Computed values

- Fe2SiZn (P4/mmm, #123): PBEsol+DMFT electronic specific-heat coefficient γ 27.044 mJ/(mol K²)